First-principles data

When BaTm2NiO5 [Pnma, No. 62] is calculated with r2SCAN+U, the principal EFG component V_zz at the Ba site is 10.5 ×10²¹ V/m², the Ba quadrupolar asymmetry parameter η_Q is 0.18, the Ba NQCC (absolute value) is 59.8 MHz, the highest-frequency Ba NQR line is 30.1 MHz, the principal EFG component V_zz at the Ni site is 7.18 ×10²¹ V/m² and the Ni quadrupolar asymmetry parameter η_Q is 0.00. When HfTiMnRh [F-43m, No. 216] is calculated with r²SCAN, the heat of formation is -0.48 eV/atom. We ran r2SCAN shifted to the HSE06 gap on Na2TiSb2S6 [C2/m, No. 12] and found that its long-wavelength refractive index is 3.56, its ε_∞ is 12.7, its double refraction at long wavelengths is 1.440, its birefringence at a wavelength of 589 nm is 1.230 and its direct absorption onset at α = 1 μm⁻¹ is 1.13 eV. We ran G0W0+BSE on CaAl2SiGeO8 [P3] and found that its lowest direct exciton binding energy is 1.067 eV, its optical gap (lowest bright exciton) is 6.447 eV and its real part of the complex refractive index at 589 nm with excitonic effects is 1.640. In the lab, CaAl2SiGeO8 (phase not stated) shows a refractive index of 1.608 (at 589 nm, least principal value). When MgCrF6 [R-3, No. 148] is calculated with r2SCAN+U, the average QTAIM charge of Mg is 1.81 e, the average QTAIM charge of Cr is 2.37 e and the average QTAIM charge of F is -0.70 e. When ScTiGa2 [P4/mmm, No. 123] is calculated with r²SCAN, the ρλ along the worst axis is 17.5 ×10⁻¹⁶ Ω m². We ran r²SCAN on Sr3Ga2S6 [C2/c, No. 15] and found that its average LO phonon energy is 29 meV. We ran r2SCAN+rVV10 with HSE06 band edges on HfSe3(101) (P2_1/m) deposited on InN(10-10) (P6_3mc) and found that its barrier height for holes going from HfSe3 to InN is 1.63 eV and its barrier height for electrons going from InN to HfSe3 is 1.78 eV. We ran HSE06 with spin–orbit coupling on valence-band holes in TiSnO4 [I-4m2, No. 119] and found that its maximum PF/τ at 300 K is 14 ×10¹⁰ W/(m K² s), its maximum PF/τ at 600 K is 26 ×10¹⁰ W/(m K² s) and its maximum PF/τ at 900 K is 35 ×10¹⁰ W/(m K² s). When C2H10Li2N2O8S2 [C2/c, No. 15] is calculated with r2SCAN+rVV10, the RMS atomic displacement (O, a axis, 298 K) is 0.134 Å, the rms vibrational amplitude of O in the b direction at 298 K is 0.125 Å, the rms displacement of O along c at 298 K is 0.125 Å, the RMS atomic displacement (N, a axis, 298 K) is 0.126 Å, the rms vibrational amplitude of N in the b direction at 298 K is 0.129 Å and the rms displacement of N along c at 298 K is 0.114 Å. We ran r2SCAN+D4 on ordered Cd0.6Hg0.4Se [R3m, No. 160] (-1% isotropic strain within the (10-10) plane) and found that its calculated lowest direct band-gap energy E_dir is 0.170 eV. When TaBr4F6 [P2_1/c, No. 14] is calculated with r2SCAN+rVV10, the depth of the opposite-spin VBM below the overall VBM is 0.01 eV and the conduction band edge splitting ΔE_c between spin channels is 2.04 eV. We ran r2SCAN shifted to the HSE06 gap on CuPO3 [R-3, No. 148] and found that its long-wavelength refractive index is 1.65, its ε_∞ is 2.72, its refractive index at 589 nm is 1.68, its double refraction at long wavelengths is 0.041, its birefringence at a wavelength of 589 nm is 0.044 and its Abbe number is 27. We ran r2SCAN+rVV10 with HSE06 band edges on a chlorine antisite on the oxygen site in ScOCl (scandium oxide chloride) [Pmmn, No. 59] (remark: further charges may be stable) and found that its E(1+/0) - E_VBM is 4.30 eV, its donor ionization energy (1+/0) is 1.70 eV, its acceptor ionization energy (0/1−) is 4.56 eV and its E_CBM - E(0/1−) is 1.44 eV. We ran MACE-MPA-0 (machine-learned potential) on Nb2TiTaC4 [P3m1, No. 156] (remark: doubtful: the cell is unstable against strain in DFT) and found that its single-crystal elastic constant C11 is 283.7 GPa, its single-crystal elastic constant C12 is 301.4 GPa, its single-crystal elastic constant C13 is 103.1 GPa, its single-crystal elastic constant C33 is 323.7 GPa and its single-crystal elastic constant C44 is 78.52 GPa. When Cs2PbBr2Cl4 [I4/mmm] is calculated with r2SCAN+rVV10, the calculated SOC-corrected minimum direct gap is 0.95 eV. When B2 TaW is calculated with r²SCAN, the G-modulus is 72 GPa and the E-modulus is 197 GPa. When MgAs4 [P2_1/c, No. 14] is calculated with r2SCAN shifted to the HSE06 gap, the calculated excess of the optical onset over the energy gap is 0.57 eV, the direct absorption onset at α = 10 μm⁻¹ is 1.99 eV, the coefficient of direct absorption for 589 nm light is 11 per μm and the ideal solar cell efficiency for a 0.5 μm thick absorber with direct absorption only is 15.3 %. We ran r²SCAN on wurtz-stannite Cu2MgSiS4 (remark: signs depend on the cell's orientation) and found that its r33 (electronic contribution) is 0.05 pm/V, its r13 (electronic contribution) is -0.47 pm/V, its r23 (electronic contribution) is -0.12 pm/V, its r42 (electronic contribution) is -0.12 pm/V and its r51 (electronic contribution) is -0.44 pm/V. We ran rSCAN on Hf2N [I41/amd] and found that its calculated bandgap is 0.00 eV. When C4H6AuClN2 [P-1, No. 2] is calculated with r2SCAN+rVV10, the average Bader volume per Au atom is 27.4 Å3, the average Bader volume per C atom is 9.8 Å3, the average Bader volume per N atom is 11.9 Å3, the average Bader volume per H atom is 5.9 Å3 and the average Bader volume per Cl atom is 30.4 Å3. We ran BEEF-vdW on the (100) surface of Nb2Ir2In [P4/mbm] (11.5 Å film) and found that its calculated bandgap is 0.00 eV. We ran r²SCAN on Sr2ZnPoO6 [C2/m, No. 12] and found that its m_e* along b is 0.41 m0, its m_e* at 6° from the (100) plane normal is 0.50 m0 and its conduction-band effective mass at 6° from the c axis is 0.57 m0. When Cs2CaSe2 [Ibam, No. 72] is calculated with HSE06, the calculated lowest direct band-gap energy E_dir is 3.445 eV. We ran r²SCAN on Cu2HgGeTeS3 [Cm, No. 8] and found that its C11 is 118 GPa, its C12 is 33.7 GPa, its C13 is 55.5 GPa, its C22 is 104 GPa, its C23 is 58.4 GPa and its C33 is 87.0 GPa. When strontium incorporated on the silver sublattice in La3AgSiSe7 [P6_3, No. 173] (at the defect's most favorable μ limit) is calculated with r2SCAN with HSE06 band edges, the formation energy at the VBM for charge state +1 is 0.49 eV and the formation energy at the VBM for charge state 0 is 2.80 eV. When Fr2Rb2CuO2 [C2/m, No. 12] is calculated with r2SCAN+rVV10, the lightness in the CIE L*a*b* color space is 29, the a* coordinate in CIELAB color space is 2, the color parameter b* is -9 and the CIELAB chroma C* is 9. We ran HSE06 on ordered Si0.125Ge0.875 [P-4m2, No. 115] and found that its lowest q = 0 optical phonon frequency ν_opt (minus sign if imaginary) is 75.12 cm-1. When TiRh2Au [P4/mmm, No. 123] is calculated with r²SCAN, the Ti 3d orbital occupancy per atom is 2.7, the barycentre of the filled part of the Ti 3d band referenced to the Fermi energy is -2.51 eV, the Rh 4d orbital occupancy per atom is 8.3, the barycentre of the filled part of the Rh 4d band referenced to the Fermi energy is -2.54 eV, the Au 5d orbital occupancy per atom is 9.5 and the barycentre of the filled part of the Au 5d band referenced to the Fermi energy is -5.38 eV. We ran r2SCAN+rVV10 on C6H10N18O2 [P-1, No. 2] and found that its E_hull is 364 meV atom⁻¹, its cohesive energy (E_coh) is 4.43 eV/atom and its mass density is 1.74 g/cc. We ran r²SCAN on LaMg4Ir2 [P42/mnm] and found that its lightness in the CIE L*a*b* color space is 81, its a* coordinate in CIELAB color space is 1, its color parameter b* is 3 and its CIELAB chroma C* is 3. We ran r²SCAN on phenacite-type dilithium molybdate and found that its electron density-of-states effective mass is 19 m0, its effective density of states for electrons at T = 300 K is 2.1e+21 per cm³, its splitting between the lowest and second-lowest conduction bands is 0.00 eV, its valence-band hole effective mass is 13 m0, its valence-band density-of-states effective mass is 12 m0 and its effective DOS N_v (T = 300 K) is 1.1e+21 per cm³.